Computed values

We ran PBEsol on γ-Sr2GeSe4 and found that its net magnetic moment per formula unit is 0.00 μB.
When AgCo4Ni3 [P3m1] is calculated with BEEF-vdW (remark: another spin order may be lower), the net moment is 8.44 μB per formula unit.
We ran r²SCAN on scandium aluminate [R3c] and found that its total magnetic moment is 0.00 μB per formula unit.
When MgMnSc4S8 [R3m] is calculated with r²SCAN, the total magnetic moment per formula unit is 0.00 μB.
When YZrSiS2 [P4/nmm] is calculated with r²SCAN, the net magnetic moment per formula unit is 0.00 μB.
We ran r²SCAN on Mg26O25 [Pmmm] and found that its magnetic moment is 0.00 μB per formula unit.
When Ni2CoAl4 [P4/mmm] is calculated with PBEsol, the total magnetic moment is 0.53 μB per formula unit.
When BaCuO3 [Pm-3m] is calculated with r2SCAN+rVV10 (remark: the magnetic order is undecided), the net magnetic moment per formula unit is 0.39 μB.
When LaCoSb2 [P4/nmm] is calculated with WC (remark: other calculations of this phase find no net moment), the total spin moment is 0.86 μB per formula unit.
We ran r2SCAN+rVV10 on PbFCl-type lanthanum fluorosulfide and found that its total magnetic moment is 0.00 μB per formula unit.
When Co2InS2 [I4/mmm] is calculated with PBEsol+SOC (remark: another spin order may be lower), the total magnetic moment is 1.48 μB per formula unit.
We ran r²SCAN on Hf3Cr2Ga6 [Pmmn] and found that its total magnetic moment is 0.00 μB per formula unit.